Within r2SCAN, HfZr₂Pt₄Bi₄ in Fmm2, no. 42 is found to have a volume of the conventional unit cell (44 atoms) of 1081 Å³.
Within PBEsol, ScCu₂ in I4/mmm, no. 139 is found to have a cell volume (Z = 2) of 87.30 Å³.
Ba₂MnTe₃ in Cmcm, no. 63 was studied in r2SCAN+rVV10, where its cell volume (Z = 4) equals 918.0 Å³.
Within PBEsol, cubic CsO₄Cl in F4̄3m, no. 216 is found to have a volume of the unit cell of 484.2 Å³ and a number of formula units Z of 4.
Within r2SCAN, VFeCoSn in F4̄3m, no. 216 (remark: doubtful) is found to have a conventional cell volume (Z = 4) of 217.1 Å³.
Au2MoS4 in P21/m was studied in r2SCAN+rVV10, where its unit-cell volume equals 1170 Å³ and its number of formula units Z equals 8.
Within PBEsol, BaCuSeF in P4/nmm is found to have a volume of the unit cell of 157.0 Å³ and a number of formula units Z of 2.
hexagonal close-packed nickel was studied in MACE-MPA-0 (machine-learned potential), where its unit-cell volume (2 atoms) equals 21.79 Å³ and its volume per atom equals 10.90 Å³.
Within r2SCAN, TaNb₂Ru₆Pt₃ in C2/m, no. 12 is found to have a unit cell volume (Z = 2) of 354.2 Å³.
Ti₂Nb₂WRu₃ in P4mm, no. 99 was studied in HSE06, where its conventional cell volume (8 atoms) equals 122.3 Å³.
BaSrTi2O6 in Fm-3m was studied in vdW-DF3-opt2, where its unit cell volume equals 493.2 Å³ and its number of atoms in the cell equals 40.
Within EAM (force field), AgCu₂Al₃ in P3̄m1, no. 164 is found to have a unit cell volume of 92.95 Å³, a number of atoms in the cell of 6 and a volume per atom of 15.49 Å³.